Ta5NbC4 (C2/m, no. 12) | r²SCAN | mean Bader charge (Ta) 1.23 e | mean Bader charge (Nb) 1.82 e | mean Bader charge (C) -1.99 e
KCrF4 (Cmcm, no. 63) | r²SCAN+U | electron mass (along a) 0.77 m_e | electron mass (along c) 1.1 m_e
LuHfZr4GeTaO16 (P222_1, no. 17), temperature: 300 | Boltzmann equation in PET-MAD, on a structure that the potential relaxed and DFT didn't | mean lattice thermal conductivity at 300 K by the Boltzmann equation in a learned potential 2.01 W/(m K) | lattice thermal conductivity in its best direction at 300 K by the Boltzmann equation in a learned potential 2.62 W/(m K) | lattice thermal conductivity in its worst direction at 300 K by the Boltzmann equation in a learned potential 1.46 W/(m K) | ratio of the best direction's lattice thermal conductivity to the worst's at 300 K by the Boltzmann equation in a learned potential 1.80 | mean lattice thermal conductivity with one isotope of each element at 300 K by the Boltzmann equation in a learned potential 2.03 W/(m K) | mean width of the phonons, as a share of their frequency, at 300 K by the Boltzmann equation in a learned potential 2.67 %
La4AuGeN (Cmcm) | r²SCAN | sunlight absorbed by an opaque piece 51 % | daylight through a 10 nm film 33 % | width of hyperbolic range 0.00 eV | mean interband ε2 from 800 to 2500 nm 28